At the HSEsol level, orthorhombic BaAg₂SnS₄ (space group I222, No. 23) shows a calculated band gap of 1.25 eV. In the lab, it shows a band gap of 1.88 eV (orthorhombic, single crystal). At the HSE06 level, hexagonal LaSH (space group P-6m2, No. 187) shows a calculated band gap of 2.81 eV. At the r²SCAN level, monoclinic NaFeSiBO₆ (space group P2₁, No. 4) shows a calculated band gap of 0.35 eV. According to HSE06, monoclinic BaCe₃S₆ (space group P2₁/m, No. 11) has a calculated band gap of 0.78 eV. At the WC level, tetragonal BaLi₂O₂ (space group I4₁/amd, No. 141) shows a calculated band gap of 2.65 eV. According to r2SCAN+D3(BJ)-ATM, rhombohedral LiCuHfBr₆ (space group R3, No. 146) (under +1.5% shear between [1-100] and [0001]) has a calculated band gap of 2.09 eV. According to HSE06, triclinic LiAg₂MnCl₆ (space group P1, No. 1) has a calculated band gap of 0.92 eV. According to r²SCAN, orthorhombic Mg₂VIr₃ (space group Cmmm, No. 65) has a calculated band gap of 0.00 eV. According to HSE06, a (010)-oriented film of Ir₂MnTe₆ (thickness ≈ 8 Å, indices referred to the ordered cell, Ru substituted for the outermost Ir) has a calculated band gap of 0.00 eV. At the r2SCAN+D3(BJ) level, cubic SrMg₄Sc (space group F-43m, No. 216) (+1.6% axial strain in the [110] direction) shows a calculated band gap of 0.00 eV. At the LDA (VWN) level, Rh2PtTi2Al2 (space group R3m) (1 + 1 superlattice) shows a calculated band gap of 0.34 eV. According to GGA-PBEsol, orthorhombic VHf₂TaSi₄ (space group Pmmm, No. 47) (at 6 gigapascals) has a calculated band gap of 0.00 eV. At the r²SCAN level, Sc8P3Te3Se (space group R-3m) shows a calculated band gap of 0.00 eV. According to HSE06, Sr2GaAsSe5 (space group Cmc21) has a calculated band gap of 1.69 eV. At the HSE06 level, monoclinic La₃Ga₄AmO₁₂ (space group Pm, No. 6) shows a calculated band gap of 3.32 eV. According to r2SCAN+U+rVV10, FeAmI6 (space group C2/m) has a calculated band gap of 0.00 eV.